Task: estimate the HSE06 result for Ga3AlNAs3 (space group Amm2).
Answer: cell volume (Z = 2) 315.6 Å³ and volume per atom 19.73 Å³

Task: estimate the r2SCAN result for Cu₂MgSiS₄ (space group #121).
Answer: unit-cell volume 296.7 Å³ and number of atoms in the cell 16

Q: What does r2SCAN give for layered perovskite Sr2RuO4 (space group I4/mmm)?
A: The cell volume (Z = 2) is 189.7 Å³.

Q: What does r2SCAN give for MgHf4TiCo5Sb5Te (space group P3m1)?
A: The conventional cell volume is 322.0 Å³ and the number of formula units Z is 1.